* BiB2S4 (P4/nnc): DD-r2SCANH with spin-orbit coupling calculated band gap 2.25 eV
* ordered Sr0.25Ca0.75HfO3 (Pm), calcium vacancy, on the 1b lattice site at 0.5, 0.5, 0.41: r2SCAN with HSE06 band edges unpaired electrons (charge +4) 0.00, unpaired electrons (charge +2) 0.00, unpaired electrons (charge -1) 1, unpaired electrons (charge -2) 0.00
* BaNiF5 (P2_12_12_1), evaluated at temperature T = 300 K: r2SCAN+U lattice thermal conductivity 1.6 W/(m K), isotopically pure lattice thermal conductivity 1.6 W/(m K), lattice thermal conductivity in 100 nm grains 1.3 W/(m K), lattice thermal diffusivity 0.60 mm²/s, isochoric heat capacity 2.59 MJ/(m³ K), heat capacity weighted anharmonic linewidth percent of frequency 2.9
* PtSTe on TiNBr: r2SCAN+rVV10 with HSE06 band edges (remark: unreliable, as it has next to no gap; this method failed a lab check: barrier for holes) hole barrier from the lower sheet into the upper -1.227 eV
* LaYO3 (P3m1): PBEsol static permittivity 21.7 [experiment: LaYO3 (Pnma): static permittivity = 29 (film, La2O3 and Y2O3 combined 1:1)]
* Sr2CuNpS5 (Cmc2_1): r2SCAN shifted to the HSE06 gap calculated onset above band gap 0.19 eV, onset of direct absorption at 10 per μm 0.91 eV, direct absorption at 589 nm 12 per μm, efficiency of an ideal solar cell 0.5 μm thick by direct absorption 16.8 %
* La2PdZnSb2O2 (P-4m2): PBEsol calculated band gap 0.00 eV
* Tb6IrI10 (P-1): r2SCAN+rVV10 shifted to the HSE06 gap (remark: 4f levels left out) direct absorption at 589 nm 11 per μm